{"formula": "trigonal Ga2AlP3", "sg": "#156", "xc": "DFT-PBEsol", "C33 [GPa]": 171.6, "C44 [GPa]": 44.56, "Hill-averaged Poisson ratio": 0.253, "estimated Vickers hardness (empirical correlation) [GPa]": 7.631, "polycrystalline longitudinal sound velocity [km s⁻¹]": 6.564, "v_t (polycrystal) [km s⁻¹]": 3.773}
{"formula": "CsScF4", "sg": "P4/mmm", "xc": "DFT-r2SCAN", "V/N [Å³/atom]": 18.6}
{"formula": "surface of H3CO–Si–CH2–Si(O)(O)–Br dimers strained by +1%", "xc": "DFT-PBE", "sum of the strain and steric energies [eV per dimer]": 1.42, "E_ion [eV]": 4.64}
{"formula": "orthorhombic TcIrPt", "sg": "#63", "xc": "DFT-PBEsol", "mass per unit volume [g cm⁻³]": 18.82, "DOS at E_F [per eV per atom]": 0.73}
{"formula": "hexagonal LiI", "xc": "r2SCAN+rVV10", "electron Fröhlich coupling constant α": 1.23, "Fröhlich polaron binding energy for electrons [meV]": 52.4, "hole Fröhlich coupling constant α": 2.56, "E_b of the large hole polaron [meV]": 111.3, "average LO phonon energy [meV]": 42, "total (electronic + ionic) dielectric constant used for polaron modeling": 4.8}
{"formula": "tetragonal ordered In0.25Ga0.75P", "sg": "#115", "xc": "DFT-PBEsol", "calculated E_gap [eV]": 1.29}
{"formula": "wurtzite CdSe", "sg": "#186", "case": "(11-20) biaxial strain, ε = -0.8%", "xc": "bond-order (force field)", "softest optical mode frequency at q = 0 (negative if unstable) [1/cm]": 59.94}
{"formula": "tetragonal Pd3Al2", "sg": "#139", "xc": "vdW-DF-cx", "mass per unit volume [g cm⁻³]": 8.71, "DOS at E_F [per eV per atom]": 0.33}